Within DFT (r2SCAN), amorphous Ni₅₂Nb₁₉Si₂₉ alloy (at.%) (remark: a learned potential made the glass) is found to have a ρKG(300 K) of 190 μΩ·cm.

LuTi₂FeN (P4/mmm) (at 3 GPa) was studied in DFT (PBEsol), where its unit cell dimension a equals 4.016 Å, its c equals 4.499 Å, its mass density equals 7.795 g cm⁻³, its mean nearest-neighbour distance equals 2.222 Å and its Lu-site bond length averaged over the 2 nearest neighbours equals 2.249 Å.

Within DFT (r2SCAN), Mg₃PdIn₃ (P6₃/mmc) is found to have an unscreened free-carrier plasma energy ħω_p of 5.83 eV, a minimum unscreened plasma energy over polarizations of 5.38 eV, a lowest-energy plasmon of 11.71 eV, a plasmonic quality factor −ε1/ε2 at 633 nm of 0.81, an absorptance averaged over the solar spectrum in the opaque limit of 22 % and a fraction of daylight transmitted by a 10-nm-thick film of 15 %.

CsC₈ (P6/mmm) was studied in DFT (r2SCAN), where its root-mean-square Fermi velocity equals 0.62 ×10⁶ m/s, its ω_log equals 43 meV, its α²F(ω)/ω-weighted RMS phonon energy equals 120 meV, its product λ⟨ω²⟩ of electron-phonon coupling strength and mean-square phonon energy equals 5100 meV², its λ-weighted median phonon energy equals 75 meV and its high-energy cut-off of the phonon spectrum equals 190 meV.

RbCa₂La₂BiFe₂TiO₁₂ (P1̄) was studied in DFT (r2SCAN), where its formation enthalpy equals -2.71 eV atom⁻¹.

a RuSn gate electrode on SiO₂ was studied in r²SCAN with HSE06 band edges (remark: a learned potential made the glass; doubtful), where its p-type barrier height equals 4.868 eV.

Within PBE0, the Ca_Hf-W_Hf associate in monoclinic HfO₂ is found to have a charge-state transition level (0/−1) referenced to the VBM of 3.70 eV, a charge-state transition level (−1/−2) referenced to the VBM of 4.37 eV and a charge-state transition level (−2/−3) referenced to the VBM of 5.79 eV.

Within DFT (r2SCAN), LiAlSe₂ (Pna2₁) is found to have a shortest Al–Se bond length of 2.39 Å and a shortest Li–Se bond length of 2.54 Å.